{"formula": "Pr6RuBr10(001) surface", "sg": "P-1", "case": "outermost layer Br, subsurface Br, Br and Pr", "xc": "r²SCAN+rVV10", "perpendicular relaxation of the outermost bromine atoms away from the slab's central plane [angstrom]": 0.04}
{"formula": "Ba(NO3)Cl", "sg": "Pnma", "case": "(100) surface, ending in O over half a plane of N, 2 O, Cl and Ba", "xc": "r2SCAN", "perpendicular relaxation of the outermost oxygen atoms away from the slab's central plane [angstrom]": -0.31}